| formula | symmetry | theory | remark | Pugh's ductility index (B/G) | longitudinal sound velocity vL [km/s] | transverse speed of sound [km/s] | Debye sound velocity vD [km/s] | θ_Debye [K] | κ_min [W/mK] |
|---|---|---|---|---|---|---|---|---|---|
| Ca3Mg5Si8O24 | P1 | r²SCAN | - | 1.58 | 7.88 | 4.62 | 5.12 | 687 | 1.9 |
| Nd3Au3Sb4 | I-43d | r2SCAN+rVV10 | - | 1.93 | 3.84 | 2.13 | 2.37 | 241 | 0.52 |
| triclinic Na4PbO4 | No. 2 | r²SCAN | - | 2.19 | 4.29 | 2.28 | 2.55 | 305 | 0.79 |
| triclinic Ca4ZrN4 | No. 2 | r²SCAN | - | 2.14 | 6.72 | 3.61 | 4.03 | 467 | 1.2 |
| K2PtCl6-type Rb2ZrCl6 | - | r2SCAN+rVV10 | - | 1.89 | 3.15 | 1.75 | 1.95 | 191 | 0.40 |
| tetragonal Ag2CuGeSe4 | No. 82 | r²SCAN | metallic, and in good metals electrons carry most of the heat | 4.41 | 3.66 | 1.53 | 1.73 | 178 | 0.45 |
| tetragonal CeRhSi3 | No. 107 | r²SCAN | metallic, and in good metals electrons carry most of the heat | 1.86 | 5.77 | 3.23 | 3.59 | 412 | 1.0 |
| tetragonal Sr2MnAsO6 | No. 87 | r2SCAN+U | - | 1.75 | 6.88 | 3.92 | 4.36 | 575 | 1.6 |
| dolomite-type MnSn(BO3)2 | - | r2SCAN+U | - | 2.10 | 7.24 | 3.91 | 4.36 | 600 | 1.8 |
| orthorhombic V3Ru2Pt3 | No. 71 | r²SCAN | metallic, and in good metals electrons carry most of the heat | 2.02 | 5.31 | 2.90 | 3.23 | 398 | 1.1 |
| orthorhombic V2Ni3Ru3 | No. 47 | r²SCAN | metallic, and in good metals electrons carry most of the heat | 2.02 | 6.69 | 3.66 | 4.08 | 528 | 1.5 |
| rhombohedral Y4MgRuZn2 | No. 166 | r²SCAN | metallic, and in good metals electrons carry most of the heat | 2.05 | 4.45 | 2.42 | 2.70 | 283 | 0.64 |